DFT results

| crystal | method | remark | n-type Schottky barrier [eV] | p-type Schottky barrier [eV] |
|---|---|---|---|---|
| cubic TiN(100) on a trigonal SrMg₂N₂(0001) substrate | r2SCAN+rVV10 with HSE06 band edges | this method failed a lab check: a barrier's change between two metals on one substrate | 0.952 | 1.99 |
| tetragonal MoO₂(101) on a rhombohedral CaPdF₆(01-12) substrate | r2SCAN+rVV10 with HSE06 band edges | this method failed a lab check: a barrier's change between two metals on one substrate | 1.22 | 3.22 |